Simulation summary

[r2SCAN meta-GGA] Mg2Au2Zn in Immm: energy above hull (E_hull) = 60 meV atom⁻¹, cohesive energy of the solid = 2.78 eV atom⁻¹, total density of states (TDOS) at EF = 0.33 per eV per atom, band value of the electronic specific heat coefficient = 3.95 mJ/(mol K²), calculated density = 9.12 g/cm3, E_form (SOC) = -0.456 eV atom⁻¹
[r²SCAN, quasi-harmonic to first order, at constant pressure, with the electrons' part, if any] Sc9Al3O2 in P-3m1: heat capacity at constant pressure at 300 K (r2SCAN) = 325 J/(mol K)
[r2SCAN meta-GGA] MnNp3N6 in Cmc21: energy above hull (E_hull) = 42 meV atom⁻¹, cohesive energy of the solid = 5.75 eV atom⁻¹, total density of states (TDOS) at EF = 0.33 per eV per atom, band value of the electronic specific heat coefficient = 7.8 mJ/(mol K²), calculated density = 10.45 g/cm3, E_form (SOC) = -1.258 eV atom⁻¹
[r2SCAN meta-GGA] HoCoSn in Pnma: energy above hull (E_hull) = 39 meV atom⁻¹, total density of states (TDOS) at EF = 0.52 per eV per atom, band value of the electronic specific heat coefficient = 3.69 mJ/(mol K²), calculated density = 9.19 g/cm3, total magnetization excluding 4f moments = 0.00 μB per formula unit, E_form (SOC) = -0.505 eV atom⁻¹